With r²SCAN+rVV10, we obtain for ordered Rb0.5K1.5CuAs (Pm) an average electron effective mass of 0.42 m0.
With HSE06, we obtain for the F_O–Al_Zr pair in monoclinic ZrO2 (P21/c) (remark: the host may rearrange around Al_Zr(+1)) a complex binding energy (energy released on pairing) for Fermi level at the host's own trapped hole's level of -0.18 eV.
With r2SCAN, we obtain for CaS3O10 (P21/c) an electron self-trapping energy of 3.62 eV and a depth of the electron polaron state below the conduction band minimum of 6.08 eV.
With r2SCAN, we obtain for the (2 2 1) facet of Heusler InMnNi2 a work function Φ of 4.20 eV.
Calculations on PtNO2F6 (Cmmm) with PBEsol yield a density of electronic states g(E) within roughly 0.2 eV on either side of the Fermi level of 0.704 states/eV per atom, a spin polarisation near the Fermi level of -67.97 % and a maximum spin magnetic moment on a single atom of 0.415 μ_B.
With r2SCAN, we obtain for Ti5NbSb2 (P-4m2) a net magnetization of 0.55 μ_B/atom.
Calculations on Ga2Pd2ScY (P-3m1) with r2SCAN yield a bulk modulus K of 102 GPa.
With r²SCAN+rVV10, we obtain for IrLaBr (P-3m1) a N(E_F) of 0.23 per eV per atom.